r2SCAN meta-GGA run on Hf₂O [Pnnm] finished: volume of the unit cell = 91.43 Å³, number of formula units Z = 2
MACE-MPA-0 (machine-learned potential) run on Sn₃Cu₇Ni₂ [P3m1] finished: volume of the unit cell (12 atoms) = 168.5 Å³, volume per atom = 14.04 Å³
r2SCAN meta-GGA run on Bi₂In₂NiAg [F222] finished: volume of the unit cell (Z = 4) = 543.2 Å³
r2SCAN+rVV10 run on RbAlSi3O8 [P-1] finished: volume of the unit cell = 369.5 Å³, number of formula units Z = 2
DFT (PBE) run on Hf2TiNbSi4 [Pmmm] finished: volume of the unit cell (8 atoms) = 131.8 Å³
rev-vdW-DF2 run on kappa-AlFe₃C [Pm3̄m] finished: volume of the unit cell (5 atoms) = 52.19 Å³, volume per atom = 10.44 Å³
r2SCAN+U run on NbScNi₂O₆ [P1̄] finished: volume of the unit cell = 861.6 Å³, number of formula units Z = 8
DFT (PBEsol) run on GaCoFeCr [F4̄3m] finished: volume of the unit cell (Z = 4) = 178.6 Å³, volume per atom = 11.17 Å³
LAK run on post-perovskite calcium iridate finished: volume of the unit cell (20 atoms) = 232.4 Å³, volume per atom = 11.62 Å³
r2SCAN meta-GGA run on AlGaPSb [Pmc2₁] finished: volume of the unit cell = 195.8 Å³, number of atoms in the cell = 8
PET-OMat-S (machine-learned potential) run on Al₂YInN₄ [Pm] finished: volume of the unit cell = 107.5 Å³, number of formula units Z = 1
r2SCAN meta-GGA run on TaZn₂Y₂N₅ [Cm] finished: volume of the unit cell = 1613 Å³, number of formula units Z = 12, volume per atom = 13.44 Å³
PET-OMat-S (machine-learned potential) run on TiSiC₂ [P6₃mc] finished: volume of the unit cell = 95.36 Å³, number of formula units Z = 2
r2SCAN meta-GGA run on CrMoSc₂ [P4mm] finished: volume of the unit cell = 74.80 Å³, number of formula units Z = 1
r2SCAN+rVV10 run on Zn₃PoBr₄ [P1] finished: volume of the unit cell = 237.8 Å³, number of atoms in the cell = 8, volume per atom = 29.73 Å³
HSE06+D3 run on GaS₂ [P1̄] finished: volume of the unit cell (6 atoms) = 139.7 Å³, volume per atom = 23.28 Å³